First-principles data

1. BaCaSn (space group Pnma): r2SCAN largest ωLO among the polar modes 178 cm-1
2. NiScF6 (space group R-3): r2SCAN+U and PBEsol+U largest ωLO among the polar modes 647 cm-1
3. Mg₂ScCr₃Se₈ (space group R3̄m): r2SCAN and PBEsol+U largest ωLO among the polar modes 310 cm-1